DFT results

| Compound | Symmetry | Functional | Result |
|---|---|---|---|
| Ta3SnB2 | P63/mmc | r2SCAN | mean Bader charge (Ta) 1.34 e; mean Bader charge (Sn) -0.63 e; mean Bader charge (B) -1.69 e |
| barium diphosphate | P1, #1 | r2SCAN | electron density of states mass 1.3 m_e; effective density of conduction states at 300 K 3.6e+19 per cm³; distance to the next conduction band 0.34 eV; hole mass 11 m_e; hole density of states mass 11 m_e; effective density of valence states at 300 K 8.6e+20 per cm³ |